r2SCAN predicts that SrMg2Hg in Cmcm has a net magnetic moment μ of 0.00 μ_B/atom.
r²SCAN+U predicts that Cs2TlNiO4 in No. 2 (remark: the magnetic order is undecided) has a net magnetic moment μ of 0.12 μ_B/atom.
PBEsol gives CaHg2CdF6 in No. 129 a net magnetic moment μ of 0.00 μ_B/atom.
HSE06+D3 predicts that ZrSe2S in No. 11 has a net magnetic moment μ of 0.00 μ_B/atom.
r²SCAN+rVV10 predicts that Mg4As2Te in No. 166 has a net magnetic moment μ of 0.00 μ_B/atom.
r²SCAN+rVV10 gives EuH2S2 in No. 166 a net magnetic moment μ of 1.40 μ_B/atom.
r²SCAN+U predicts that Li2FeF4 in No. 76 (remark: the magnetic order is undecided) has a net magnetic moment μ of 0.57 μ_B/atom.
r²SCAN+rVV10 gives BeTiN2 in P3m1 a net magnetic moment μ of 0.00 μ_B/atom.
r²SCAN+U predicts that LiFeGe2O6 in No. 15 has a net magnetic moment μ of 0.00 μ_B/atom.
r²SCAN+U gives Tl3FeF6 in No. 225 a net magnetic moment μ of 0.00 μ_B/atom.
r2SCAN predicts that Gd2ZnSi3 in No. 194 has a net magnetic moment μ of 0.00 μ_B/atom.
LDA predicts that a Co(111) slab in No. 225 (12.0-Å-thick slab) has a net magnetic moment μ of 1.59 μ_B/atom.
r2SCAN gives Li2Te in No. 227 a net magnetic moment μ of 0.00 μ_B/atom.
r2SCAN predicts that LaEuScZrO6 in No. 4 (remark: the magnetic order is undecided) has a net magnetic moment μ of 0.70 μ_B/atom.
PBE predicts that NbS2 in No. 194 has a net magnetic moment μ of 0.00 μ_B/atom.
r2SCAN gives Li3MgAu2In2 in No. 115 a net magnetic moment μ of 0.00 μ_B/atom.
r2SCAN gives La2B3N3 in No. 189 a net magnetic moment μ of 0.00 μ_B/atom.
HSE06 predicts that Pt2BPS2 in No. 4 has a net magnetic moment μ of 0.00 μ_B/atom.
r²SCAN+U gives Cs2Mn5O9 in No. 164 a net magnetic moment μ of 0.00 μ_B/atom.
r2SCAN predicts that Mg2Au2Sn in No. 164 has a net magnetic moment μ of 0.00 μ_B/atom.
PBE predicts that Y2O2BrCl in No. 51 has a net magnetic moment μ of 0.00 μ_B/atom.
r²SCAN+rVV10 predicts that Bi3O2Cl2F3 in P-1 has a net magnetic moment μ of 0.00 μ_B/atom.
r²SCAN+rVV10 predicts that Cu5TeCl3 in No. 160 has a net magnetic moment μ of 0.00 μ_B/atom.
HSE06+D3 gives β-GaSe in No. 194 a net magnetic moment μ of 0.00 μ_B/atom.